Within r2SCAN, Al2Fe3Si4 (131) (Cmcm) (without spin polarization) is found to have a surface energy of 2.14 J/m2.
The (001) surface of Cu2CdGeTeS3 (Cm) was studied in r2SCAN (remark: may be polar), where its surface energy equals 0.80 J/m2.
CdMgSe4Zn2 (110) (I-42m) was studied in r2SCAN, where its surface energy equals 0.43 J/m2.
The (01-12) surface of Sc8N5 (R-3m) was studied in r2SCAN, where its surface energy equals 1.31 J/m2.
Rb2Se3 (110) (Cmc21) (terminated by Rb over Se and Se) was studied in r2SCAN+rVV10, where its surface energy equals 0.27 J/m2.
Within r2SCAN, Pd3Se8 (12-32) (R-3) is found to have a surface energy of 0.38 J/m2.
Within r2SCAN, Cu3Dy4Ga (0001) (R-3m) is found to have a surface energy of 1.28 J/m2.
The (001) surface of InRh3S6 (I41/amd) was studied in r2SCAN+rVV10, where its surface energy equals 0.74 J/m2.
Cr2FeS4 (20-1) (C2/m) (terminated by S over Cr) was studied in r2SCAN, where its surface energy equals 0.55 J/m2.
Within r2SCAN, the (211) surface of CaZrTa2O2N4 (P1) is found to have a surface energy of 1.57 J/m2.
The (010) surface of CaYZn4 (Imm2) was studied in r2SCAN, where its surface energy equals 1.12 J/m2.
Within r2SCAN, the (011) surface of Ca2Rh4PtB4 (Fmmm) is found to have a surface energy of 1.89 J/m2.
Within rev-vdW-DF2, Au2NSr4 (100) (I4/mmm) (12.6 Å slab) (remark: doubtful: it includes the strain energy of another functional's geometry) is found to have a surface energy of 0.55 J/m2.
MnP-type AsFe (001) (Pnma) (11.8 Å slab) was studied in HSE06 (remark: not the ground state; doubtful: it includes the strain energy of another functional's geometry), where its surface energy equals 0.43 J/m2.
Pr2Se5U (110) (Pnma) (terminated by Se over Se, Se, Se and 2 Pr) was studied in r2SCAN+rVV10, where its surface energy equals 0.79 J/m2.
Within r2SCAN+rVV10, the (10-2) surface of SrBi2 (P21/m) is found to have a surface energy of 0.52 J/m2.
Al3Ge2NiY3 (10-10) (P-62m) (6.0 Å slab) was studied in HSE12s (remark: doubtful: it includes the strain energy of another functional's geometry), where its surface energy equals 1.25 J/m2.
Within r2SCAN+SOC, Al3AsGaSb3 (11-20) (P3m1) (10.7 Å slab) (remark: doubtful: it includes the strain energy of another functional's geometry) is found to have a surface energy of 0.52 J/m2.
Within PBEsol, CoRh2 (10-10) (P-3m1) (9.1 Å slab) is found to have a surface energy of 2.69 J/m2.
Within r2SCAN+rVV10, the (100) surface of Sn2Se3S (P-1) (ending in 3 Se over S) is found to have a surface energy of 0.13 J/m2.
Within r2SCAN, double perovskite MgO6Sr2U (110) is found to have a surface energy of 1.14 J/m2.
AsCs3F7 (101) (P4/mbm) was studied in r2SCAN+rVV10 (remark: perhaps lowered by a distortion), where its surface energy equals 0.10 J/m2.
The (10-11) surface of NiMnSe2 (P-3m1) (ending in half a plane of Ni over Se) was studied in r2SCAN, where its surface energy equals 0.60 J/m2.
The (100) surface of Cs2GeCl4Br2 (I4/mmm) (11.1 Å film) was studied in SCAN+rVV10 (remark: doubtful: it includes the strain energy of another functional's geometry), where its surface energy equals 0.18 J/m2.
Within WC, BaIr (11-20) (P63/mmc) (5.3 Å slab) (remark: doubtful: it includes the strain energy of another functional's geometry) is found to have a surface energy of 0.63 J/m2.
Within r2SCAN, As16Ba15EuSr8 (010) (P1) is found to have a surface energy of 0.44 J/m2.
Br4Nb (100) (C2/m) (terminated by Br over Br and 2 Br) was studied in r2SCAN+rVV10, where its surface energy equals 0.14 J/m2.
C32H34BO4N (001) (P1) was studied in r2SCAN+D4, where its surface energy equals 0.14 J/m2.
CaGaN (100) (P4/nmm) (terminated by CaGaN over CaGaN) was studied in r2SCAN, where its surface energy equals 1.21 J/m2.
Within PBEsol, the (321) surface of AgCd4O4 (I4/m) (remark: perhaps lowered by a distortion) is found to have a surface energy of 0.51 J/m2.
Within HSE06, Hf2Sc8Zr (001) (P-1) (13.7 Å slab) (remark: doubtful: it includes the strain energy of another functional's geometry) is found to have a surface energy of 1.34 J/m2.
Ga7H4K8MnO20 (001) (P1) (without spin polarization) was studied in r2SCAN (remark: perhaps lowered by a distortion), where its surface energy equals 0.10 J/m2.